Calculated properties

We ran r2SCAN on the (10-2) face of Lu4Ti3O12 (P-1, no. 2) and found that its E_surf is 0.9 J m-2. We ran r2SCAN on the (100) face of La3CuAs2Te2 (Fdd2, no. 43) and found that its E_surf is 0.8 J m-2. When the (101) face of gamma-triphosphorus pentanitride is calculated with r2SCAN (remark: may be polar), the E_surf is 1.7 J m-2. We ran r2SCAN on the (101) face of Zn2NI (Pnma, no. 62) and found that its E_surf is 0.5 J m-2. When the (100) face of (BF3)(SOF2)(CF4)2 (P1, no. 1) is calculated with r2SCAN+D4, the E_surf is 0.1 J m-2. When the (10-1) face of KTiTe2 (P2/c, no. 13) is calculated with r2SCAN, the E_surf is 0.2 J m-2. When the (11-20) surface of ScRu2CoGa4 (R-3m) (4.2 Å film) is calculated with PET-OMat-S (machine-learned potential), the E_surf is 1.2 J m-2. When the (10-10) face of Ti8Al4CN3 (P-3m1, no. 164) is calculated with r2SCAN, the E_surf is 1.9 J m-2. When the (0001) face of InSb2Te4 (R-3m, no. 166) (terminated by Te over Sb) is calculated with r2SCAN+rVV10, the E_surf is 0.2 J m-2. When the (001) face of CsLi3Mg3Bi2Se2 (I-4m2, no. 119) is calculated with r2SCAN+rVV10 (remark: may be polar), the E_surf is 0.7 J m-2. We ran r2SCAN+rVV10 on the (210) surface of PbO2 (Fm-3m) (remark: perhaps lowered by a distortion) and found that its E_surf is 1.0 J m-2. When the (10-14) face of Li2Ti4O9 (P-3c1, no. 165) is calculated with r2SCAN (remark: may be polar), the E_surf is 1.2 J m-2. When the (112) face of CoTiN2 (I-42d, no. 122) is calculated with r2SCAN (remark: may be polar), the E_surf is 1.9 J m-2. We ran r2SCAN on the (101) face of MgTaIr2 (I4/mmm, no. 139) (terminated by half a plane of Mg over Ir) and found that its E_surf is 2.5 J m-2. When the (110) face of Ba2CaRuO6 (Fm-3m, no. 225) (slab thickness = 8.8 Å) is calculated with r2SCAN (remark: not the ground state), the E_surf is 1.0 J m-2. We ran r2SCAN on the (01-12) surface of Cu4InB6Se6 (R-3) and found that its E_surf is 0.5 J m-2.